DFT results

r2SCAN meta-GGA predicts that Bi4Rh3IrS4 [R3] has a magnetic moment of 0.00 μB/formula unit.
r2SCAN meta-GGA predicts that Sr$_2$PtN$_2$ [I4/mmm, tetragonal] has a net moment of 0.00 μB/formula unit.
r2SCAN meta-GGA gives Pb$_4$AlSb$_3$O$_{13}$ [R3m, rhombohedral] a magnetic moment of 0.00 μB per formula unit.
r2SCAN meta-GGA gives Bi$_2$Re$_3$O$_{12}$ [Aea2, orthorhombic] a net moment m per formula unit of 0.00 Bohr magnetons.
r2SCAN+rVV10 predicts that Tl4HfSe4 [C2/m] has a magnetic moment per formula unit of 0.00 μB.
HSE06 hybrid DFT gives Ba$_2$FeTaO$_6$ (barium iron tantalate) [Fm$\bar{3}$m, cubic] a magnetic moment per formula unit of 0.00 μB.
r2SCAN meta-GGA gives Ca$_3$RuO$_5$ [P2$_1$/c, monoclinic] a total spin moment of 0.00 μB per formula unit.
r2SCAN meta-GGA predicts that Sr$_2$YBiSe$_5$ [C2, monoclinic] has a total magnetic moment of 0.00 μB/formula unit.